{"formula": "Li5La5Si4N12", "sg": "P-4b2", "case": "Cr on Li's site, site 2c at 0 0.5 0", "xc": "r²SCAN with HSE06 band edges", "zero-phonon energy for electron capture at a centre of charge +2 [eV]": 1.77, "lattice relaxation energy for electron capture by the +2 charge state [eV]": 0.72, "avg. phonon energy (e⁻ capture at q = +2) [meV]": 68, "lower bound on the HR factor for electron capture at charge +2": 10.6, "classical activation energy for non-radiative electron capture by a centre of charge +2 [eV]": 0.39, "free-to-bound emission peak (radiative electron capture, initial q = +2) [eV]": 1.05}
{"formula": "Al2GeO4F2", "sg": "#62", "case": "N replacing O (N(O)), on the 4c site with fractional coordinates (0.25, 0.25, 0.96)", "xc": "r²SCAN with HSE06 band edges", "remark": "further charges may be stable", "ZPL position for hole capture by a center of charge -1 [eV]": 3.36, "reorganisation energy λ for hole capture by a centre of charge -1 [eV]": 1.34, "mean phonon energy Eph for capture of a hole by the -1 charge state [meV]": 74, "lower limit of the Huang-Rhys parameter for hole capture at q = -1": 18.2, "classical activation energy for non-radiative capture of a hole by the defect with charge -1 [eV]": 0.76, "photoluminescence peak energy for radiative recombination of a valence-band hole with the defect in charge state -1 [eV]": 2.02}
{"formula": "Ca4Ta2O9", "sg": "#14", "case": "La replacing Ca (La(Ca)), atomic position 4e: 0.29, 0.5, 0.77", "xc": "r²SCAN with HSE06 band edges", "remark": "further charges may be stable", "ZPL position for hole capture by a center of charge 0 [eV]": 4.90, "reorganisation energy λ for hole capture by a centre of charge 0 [eV]": 0.87, "mean phonon energy Eph for capture of a hole by the 0 charge state [meV]": 79, "lower limit of the Huang-Rhys parameter for hole capture at q = 0": 11.0, "classical activation energy for non-radiative capture of a hole by the defect with charge 0 [eV]": 4.68, "photoluminescence peak energy for radiative recombination of a valence-band hole with the defect in charge state 0 [eV]": 4.03}
{"formula": "Mg5(BO3)3F", "sg": "Pnma", "case": "N on O's site, site 8d at 0.05 0.55 0.74", "xc": "r²SCAN with HSE06 band edges", "zero-phonon energy for electron capture at a centre of charge 0 [eV]": 4.28, "lattice relaxation energy for electron capture by the 0 charge state [eV]": 1.51, "avg. phonon energy (e⁻ capture at q = 0) [meV]": 99, "lower bound on the HR factor for electron capture at charge 0": 15.4, "free-to-bound emission peak (radiative electron capture, initial q = 0) [eV]": 2.76}
{"formula": "Cd3BeTe4", "sg": "#215", "case": "Te vacancy defect (Vac(Te))", "xc": "r²SCAN+rVV10 with HSE06 band edges", "ZPL position for hole capture by a center of charge -2 [eV]": 1.47, "reorganisation energy λ for hole capture by a centre of charge -2 [eV]": 0.23, "photoluminescence peak energy for radiative recombination of a valence-band hole with the defect in charge state -2 [eV]": 1.24, "free-to-bound emission linewidth at 300 K (hole capture in charge state -2) [eV]": 0.27}
{"formula": "monoclinic zirconium oxide", "sg": "#14", "case": "Al replacing Zr (Al(Zr))", "xc": "r²SCAN with HSE06 band edges", "remark": "further charges may be stable", "zero-phonon energy for electron capture at a centre of charge 0 [eV]": 4.09, "lattice relaxation energy for electron capture by the 0 charge state [eV]": 1.19, "avg. phonon energy (e⁻ capture at q = 0) [meV]": 52, "lower bound on the HR factor for electron capture at charge 0": 22.8, "classical activation energy for non-radiative electron capture by a centre of charge 0 [eV]": 1.77, "free-to-bound emission peak (radiative electron capture, initial q = 0) [eV]": 2.90}